First-principles data

Compound	Symmetry	Method	Result
silicon	-	PW91	unit-cell volume (8 atoms) 163.6 Å³
Hf2S2TeSe	Imm2	DFT (r2SCAN)	cell volume 628.8 Å³; number of formula units Z 4
LaYCu2O6	R32	MACE-MPA-0 (machine-learned potential)	conventional cell volume (hexagonal axes, 30 atoms) 343.7 Å³
GaTi4Se8I	R3m	r²SCAN+rVV10	cell volume (hexagonal axes, 42 atoms) 1347 Å³; volume per atom 32.06 Å³
RbIF	I4/mmm	hybrid DFT (HSE06)	cell volume 375.5 Å³; number of atoms in the cell 12
AuBr	I41/amd	DFT (r2SCAN)	unit cell volume (16 atoms) 470.4 Å³
Cu2TlAlSe2S2	P1	DFT (r2SCAN)	unit cell volume (Z = 1) 174.8 Å³
TaMo7	P4/mmm	DFT (r2SCAN)	unit cell volume (Z = 1) 127.1 Å³
Na3Fe2Cl8	C2/m	r²SCAN+U+rVV10	cell volume V (26 atoms) 639.6 Å³
Sc4Ta2Ge3C3	C2/c	DFT (r2SCAN)	cell volume (48 atoms) 746.9 Å³
Ni2CuAl3	Cmmm	hybrid DFT (HSE06)	conventional cell volume 146.3 Å³; number of atoms in the cell 12
potassium pentachloronitrosylruthenate(II)	Pnma	r²SCAN+rVV10	unit-cell volume 915.2 Å³; number of formula units Z 4
TiPo	P63/mmc	DFT (PBEsol)	cell volume (Z = 2) 90.21 Å³
C24H46Cl2P2Pt	P-1	r²SCAN+rVV10	cell volume (75 atoms) 622.5 Å³; volume per atom 8.300 Å³
HfZrWN3	P3m1	RPBE	unit cell volume (6 atoms) 68.68 Å³
WPt4	I4/m	optB86b-vdW	unit cell volume 152.9 Å³; number of atoms in the cell 10
SrMnAs2	P4/nmm	DFT (r2SCAN)	volume of the unit cell (8 atoms) 185.4 Å³
HgZn3SeSTe2	Cm	DFT (PBEsol)	unit cell volume 412.0 Å³; number of formula units Z 2
FeCo3B2	Fmm2	DFT (r2SCAN)	cell volume 209.8 Å³; number of atoms in the cell 24
Li2WTcO6	R3	r²SCAN+U	unit cell volume (hexagonal axes, 30 atoms) 303.0 Å³
Ag4TeS	Imma	DFT (r2SCAN)	unit-cell volume 533.0 Å³; number of formula units Z 4
zinc selenide	Fm-3m	r²SCAN+D3(BJ)	cell volume V 147.4 Å³; number of atoms in the cell 8; volume per atom 18.43 Å³
TiNiAs	Pnma	DFT (r2SCAN)	unit-cell volume (12 atoms) 163.3 Å³; volume per atom 13.61 Å³
InAlAsSb	P3m1	DFT (PBE)	volume of the conventional unit cell (4 atoms) 119.2 Å³